tetragonal Cu2FeSiS4 (I-42m)
functional: r2SCAN shifted to the HSE06 gap
theoretical absorption onset relative to the band gap: 0.28 eV
direct absorption edge (α = 10 μm⁻¹): 3.04 eV
linear absorption coefficient (direct transitions, 589 nm): 0.00 per μm
ideal solar cell efficiency for a 0.5 μm thick absorber with direct absorption only: 7.2 %

orthorhombic YNiGe2 (Immm)
functional: r2SCAN
number of 4d electrons per yttrium atom in filled states: 2.2
occupied Y 4d band center relative to the Fermi level: -3.01 eV
number of 3d electrons per nickel atom in filled states: 8.9
occupied Ni 3d band center relative to the Fermi level: -2.39 eV
number of 4s electrons per germanium atom in filled states: 1.4
occupied Ge 4s band center relative to the Fermi level: -9.00 eV

TaN (P63mc)
functional: LDA
remark: doubtful
Fermi-surface average of vF: 2.857 10⁵ m/s

monoclinic NiP2O6 (C2/c)
functional: r2SCAN+U
bulk-to-shear modulus ratio: 1.64
longitudinal speed of sound: 7.09 km s⁻¹
shear-wave speed cs: 4.11 km s⁻¹
average sound speed v_avg: 4.56 km s⁻¹
Debye temperature TD: 609 K
κL,min: 1.7 W/mK